DFT results

## tetragonal NbMo₂ (I4/mmm)
DFT-PBE results
unit cell volume (Z = 2): 98.98 Å³